First-principles data

Q: What does PBEsol+DMFT at 600 K, paramagnetic give for BaAg2MnV2O8 (space group P-3)?
A: The largest instantaneous local moment along one axis by DMFT is 4.78 μB, the paramagnet's largest lasting local moment along one axis by DMFT is 4.76 μB and the gap of the paramagnet by DMFT is 2.32 eV.